crystal & space group & case & theory & result \\
\hline
IrRh$_2$Mn & I-4m2 & - & r²SCAN & closest Mn–Rh contact distance 2.69 Å; closest Rh–Ir contact distance 2.69 Å \\
RaLaBr4 & C2/c & - & r²SCAN+rVV10 & closest La–Br contact distance 3.15 Å; closest Ra–Br contact distance 3.37 Å \\
Zn$_3$AuSr$_2$ & Fmmm & V$_{\mathrm{Zn}}^{0}$ (site 1 of 2), 36-atom supercell & GGA-PBEsol & D(E) averaged from about 0.4 eV below to about 0.4 eV above E$_F$ 0.607 states/eV per atom \\
Rb$_2$Te$_2$O$_7$ & Pbam & - & r²SCAN & electron DOS effective mass 0.54 mₑ; 300 K effective density of conduction-band states N$_C$ 9.9e+18 cm⁻³; energy separation to the next conduction band 0.22 eV; valence-band hole effective mass 2.7 mₑ; m*$_{DOS}$,h 5.4 mₑ; effective density of states in the valence band at 300 K 3.1e+20 cm⁻³ \\